Simulation summary

Sr6ZrO8 in Fm-3m, (100) facet, Sr2ZrO4-terminated, with O beneath, from the bulk band edges by DFT (r2SCAN) => surface EA 0.3 eV
β-TeO2 in Pbca, (001) facet, O-terminated, with Te beneath, from the bulk band edges by r2SCAN+rVV10 => surface EA 3.4 eV
HfPt2S2Se4 in C2/m, sheet, 2 layers by r2SCAN+D3(BJ) => surface EA 4.7 eV
Ba3Fe2O6 in I4/mmm, (001) facet, O-terminated, with Ba beneath, from the bulk band edges by hybrid DFT (HSE06) => surface EA 1.3 eV
AgGaO2 in Pna21, (110) surface, ending in Ag over Ag and O, from the bulk band edges by DFT (r2SCAN) => surface EA 4.9 eV
Cd4ZnSSe4 in R3m, (11-20) facet, t_film = 6.3 Å by DFT (PBEsol) => surface EA 4.1 eV
C18H12CuKN2O2 in P-1, (010) facet, H-terminated, with H (out of CH), half a plane of H, C, half a plane of C, C (out of C2H), half a plane of C, half a plane of C, H, CH (out of C2H), half a plane of C, H, N, half a plane of H, C (out of CH), H, 2 C, C and H beneath, from the bulk band edges by r2SCAN+rVV10 => surface EA 2.3 eV
Ca3MgTe4 in Cmmm, (201) facet, Te-terminated, with Ca3MgTe2 beneath, from the bulk band edges by hybrid DFT (HSE06) => surface EA 2.7 eV
BaSrTi2O6 in P4/mmm, (100) facet, Ti2O4-terminated, with BaSrO2 beneath, from the bulk band edges by DFT (r2SCAN) => surface EA 4.6 eV
AuAlS2 in P63/mmc, (10-10) facet, AuS2-terminated, with 2 Al beneath, from the bulk band edges by hybrid DFT (HSE06) => surface EA 4.4 eV
Sr3Sn2O7 in I4/mmm, (110) surface, ending in half a plane of O over Sr3Sn2O3, from the bulk band edges by hybrid DFT (HSE06) => surface EA 3.2 eV
BiGaTeO6 in P312, (11-20) facet, terminated by 2 O, with O beneath, from the bulk band edges by DFT (r2SCAN) => surface EA 4.2 eV
weberite-type Pr3NbO7, (101) facet, terminated by half a plane of O, with O and O beneath, from the bulk band edges by DFT (r2SCAN) (remark: 4f levels left out) => surface EA 3.0 eV